formula	space group	theory	calculated bandgap [eV]
CaIr2P2	No. 154	r²SCAN	0.47
Mn6FeAlSi2	No. 4	r²SCAN	0.00